{"formula": "IrRuNi4Al6", "sg": "I4mm, #107", "xc": "r²SCAN", "unit cell volume [Å³]": 296.4, "number of atoms in the cell": 24, "volume per atom [Å³]": 12.35}
{"formula": "ZrPbPBr", "sg": "Pmn2_1, #31", "xc": "optB88-vdW", "unit cell volume (Z = 2) [Å³]": 212.6}
{"formula": "CdZn4SeTe4", "sg": "Imm2, #44", "xc": "r2SCAN+rVV10", "unit cell volume (20 atoms) [Å³]": 562.0, "volume per atom [Å³]": 28.10}
{"formula": "PuS (plutonium monosulphide)", "sg": "Pm-3m, #221", "xc": "GGA-PBEsol", "unit cell volume (Z = 1) [Å³]": 37.94}
{"formula": "Ti2IrCo", "sg": "R-3m, #166", "xc": "GGA-PBEsol", "unit cell volume (hexagonal axes, 12 atoms) [Å³]": 165.8}
{"formula": "BaAg2GeTe4", "sg": "I-42m", "xc": "r²SCAN", "unit cell volume (16 atoms) [Å³]": 525.3}
{"formula": "In2AlN3", "sg": "Imm2, #44", "xc": "r2SCAN+rVV10", "unit cell volume (Z = 2) [Å³]": 162.7}
{"formula": "Sc5Ag4Tl", "sg": "P4/mmm, #123", "xc": "GGA-PBEsol", "unit cell volume [Å³]": 199.6, "number of atoms in the cell": 10}
{"formula": "Y3Mn2Ni7", "sg": "R-3m, #166", "xc": "r²SCAN", "unit cell volume (hexagonal axes) [Å³]": 536.8, "number of atoms in the cell": 36, "volume per atom [Å³]": 14.91}
{"formula": "GaMoF6", "sg": "R-3, #148", "xc": "r2SCAN+U+rVV10", "unit cell volume (hexagonal axes) [Å³]": 294.0, "number of atoms in the cell": 24, "volume per atom [Å³]": 12.25}
{"formula": "Ba2SrLa3Ca6", "sg": "I4mm, #107", "xc": "HSE", "unit cell volume [Å³]": 1129, "number of formula units Z": 2}
{"formula": "InGa3Se3S", "sg": "Pm", "xc": "PET-OMat-S+D3(BJ) (machine-learned potential)", "unit cell volume [Å³]": 199.3, "number of formula units Z": 1}
{"formula": "D1a MoNi4", "xc": "HSE", "unit cell volume [Å³]": 112.4, "number of formula units Z": 2}
{"formula": "Sr6Ge5N2", "sg": "Pmmn, #59", "xc": "r²SCAN", "unit cell volume [Å³]": 659.4, "number of formula units Z": 2}
{"formula": "GeSiO4", "sg": "P21212", "xc": "GGA-PBE", "unit cell volume (12 atoms) [Å³]": 105.0}
{"formula": "K2Si4O9", "sg": "P63/m", "xc": "vdW-DF3-opt2", "unit cell volume (Z = 2) [Å³]": 363.0, "volume per atom [Å³]": 12.10}
{"formula": "MoAu7", "sg": "P-6m2", "xc": "r²SCAN", "unit cell volume [Å³]": 138.4, "number of atoms in the cell": 8}
{"formula": "TiRu2Si", "sg": "Fm-3m", "xc": "SCAN", "unit cell volume [Å³]": 209.0, "number of formula units Z": 4}
{"formula": "TiV3Rh2Pt2", "sg": "Fmmm", "xc": "HSE", "unit cell volume (Z = 4) [Å³]": 442.6}
{"formula": "Ta7Pt6", "sg": "R-3m, #166", "xc": "AM05", "unit cell volume (hexagonal axes) [Å³]": 640.6, "number of atoms in the cell": 39}
{"formula": "Fe5Ni4Si3", "sg": "C2/m", "xc": "SevenNet-0 (machine-learned potential)", "remark": "doubtful: it relaxed to a cell whose proportions differ from the given one's by over 8%", "unit cell volume (Z = 2) [Å³]": 262.3, "volume per atom [Å³]": 10.93}
{"formula": "KTl5O3", "sg": "P2/m", "xc": "r²SCAN", "unit cell volume [Å³]": 433.3, "number of atoms in the cell": 18}
{"formula": "Al6N5Sb", "sg": "P3m1", "xc": "GGA-PBEsol", "unit cell volume [Å³]": 154.0, "number of atoms in the cell": 12, "volume per atom [Å³]": 12.84}
{"formula": "Fe2Co3Al", "sg": "P-3m1, #164", "xc": "r²SCAN", "unit cell volume [Å³]": 136.7, "number of formula units Z": 2}